Calculated properties

Compound & Theory & Remark & Allen-Feldman thermal conductivity at 300 K [W/mK] & Thermal diffusivity κ/(ρc) at 300 K [mm²/s] \\
\hline
non-crystalline Ge42As28Se30 & r²SCAN+rVV10 & a learned potential made the glass; this method failed its lab check; its conductivities tend to be low & 0.216 & 0.141 \\
amorphous Sn77Zn23 oxide & r²SCAN+rVV10 & a learned potential made the glass; this method failed its lab check; its conductivities tend to be low & 0.810 & 0.323 \\
non-crystalline As39Sb24Se37 & r²SCAN+rVV10 & a learned potential made the glass; this method failed its lab check; its conductivities tend to be low & 0.160 & 0.115 \\
non-crystalline 69ZrO2-25SiO2-6HfO2 (mol%) & r²SCAN+rVV10 & a learned potential made the glass; this method failed its lab check; its conductivities tend to be low & 0.919 & 0.383 \\
non-crystalline 45.2HfO2-41.8SiO2-13Al2O3 (mol%) & r²SCAN+rVV10 & a learned potential made the glass; this method failed its lab check; its conductivities tend to be low & 0.728 & 0.327 \\